Calculated properties

When Ni₄O₅ (space group I4/m) is calculated with r²SCAN, the density is 6.11 g/cm³, the energy above competing phases is 100 meV/atom, the cohesive energy is 4.68 eV/atom and the states at Fermi level is 0.44 per eV per atom.
We ran PBE on Ir₃Be₄B (space group Cmmm) and found that its density is 12.48 g/cm³, its energy above competing phases is 112 meV/atom, its cohesive energy is 5.77 eV/atom and its states at Fermi level is 0.27 per eV per atom.
We ran r²SCAN on ScIr₂C₂ (space group P3̄m1) and found that its density is 12.44 g/cm³, its cohesive energy is 6.94 eV/atom and its states at Fermi level is 0.31 per eV per atom.
When lithium fluoride (LiF) (+2% [001] uniaxial strain) is calculated with PBEsol, the density is 2.659 g/cm³, the mean distance to the nearest neighbour is 1.992 Å, the shortest distance from F to its first shell of neighbours is 1.992 Å, the longest distance from F to its first shell of neighbours is 2.042 Å and the mean transverse strain is -0.484 %. Experiment gives unstrained LiF (Fm-3m) a density of 2.6 g/cm³ (single crystal, 293 K).
We ran r²SCAN+rVV10 on BaCuSb (space group P63/mmc) and found that its density is 6.22 g/cm³, its energy above competing phases is -22 meV/atom, its cohesive energy is 3.89 eV/atom and its states at Fermi level is 0.06 per eV per atom.
When RuZnGe (space group Fdd2) is calculated with r²SCAN, the density is 9.58 g/cm³, the energy above competing phases is 54 meV/atom and the cohesive energy is 4.09 eV/atom.
We ran PBEsol on Al₃N₂As (space group P3m1) and found that its density is 3.762 g/cm³, its mean distance to the nearest neighbour is 1.987 Å, its lattice constant a is 3.273 Å, its lattice constant c is 8.750 Å and its mean distance from the Al site to its first shell of neighbours is 1.948 Å.
When half-Heusler MgAuSn is calculated with PBEsol, the density is 8.54 g/cm³ and the states at Fermi level is 0.34 per eV per atom.
We ran r²SCAN on LuIr2Ge2 (space group I4/mmm) and found that its density is 13.63 g/cm³, its energy above competing phases is 92 meV/atom, its cohesive energy is 6.01 eV/atom and its states at Fermi level is 0.31 per eV per atom.
We ran PBE on Li₃Sc₃Ni₂Ge₃ (space group P3m1) and found that its density is 4.94 g/cm³, its energy above competing phases is 96 meV/atom and its cohesive energy is 3.99 eV/atom.
We ran HSE06 on Li2CaSn (space group Fm-3m) and found that its density is 3.46 g/cm³.
When Ca₂AgPI₂ (space group P6₃/mmc) is calculated with r²SCAN+rVV10, the density is 4.39 g/cm³ and the cohesive energy is 3.68 eV/atom.